## Ta4MnSi3 (No. 140), elements: metals
r²SCAN results
energy cost of the most favourable interchange of two atoms of different species: 0.72 eV

## Sr2LuGaSe5 (Cmc21), elements: metals
r²SCAN results
energy cost of the most favourable interchange of two atoms of different species: 1.30 eV

## SrMg2Bi2 (No. 164)
r²SCAN results
energy cost of the most favourable interchange of two atoms of different species: 2.20 eV

## PdGe2 (No. 58)
r²SCAN results
energy cost of the most favourable interchange of two atoms of different species: 1.65 eV